{"compound": "Rb3K2TlBr6", "space_group": "C2/m", "method": "r2SCAN+rVV10", "energy of formation [eV per atom]": -1.8}
{"compound": "ε-ZnO2H2(010)/orthorhombic RuGa2(010) stack", "method": "r2SCAN+rVV10 with HSE06 band edges", "valence offset (film less substrate) [eV]": -3.80, "conduction offset (film less substrate) [eV]": 0.53}
{"compound": "melilite-type Sr2ZnGe2O7", "method": "r2SCAN", "nearest neighbours (Ge–O) [Å]": 1.72, "nearest neighbours (Zn–O) [Å]": 1.95, "nearest neighbours (Sr–O) [Å]": 2.57}
{"compound": "BaGa2O4", "space_group": "Ama2", "method": "r2SCAN", "hole mass (harmonic mean over directions) [m_e]": 1.591, "highest zone-centre vibration of the computed cell [cm⁻¹]": 804.3}
{"compound": "C8H24Cu5N34", "space_group": "P-1", "method": "r2SCAN", "Curie Weiss temperature [K]": -65}
{"compound": "BaSrHfNbO6", "space_group": "F-43m", "method": "r2SCAN", "mean Bader basin volume (Ba) [Å³]": 21.5, "mean Bader basin volume (Sr) [Å³]": 17.2, "mean Bader basin volume (Hf) [Å³]": 9.9, "mean Bader basin volume (Nb) [Å³]": 9.6, "mean Bader basin volume (O) [Å³]": 13.4}
{"compound": "CuAl3As2Se2", "space_group": "P-4m2", "system": "As antisite on the Se site, optimal growth conditions for forming the defect", "method": "r2SCAN with HSE06 band edges", "formation energy with Fermi level in mid gap [eV]": 0.51}
{"compound": "orthorhombic YAlO3(110) on a hexagonal Ru(0001) substrate", "method": "r2SCAN+rVV10", "remark": "an idealized interface; this method failed its lab check", "inverse interface capacitance with frozen ions [m²/F]": 0.6, "added equivalent oxide thickness with frozen ions [Å]": 0.2}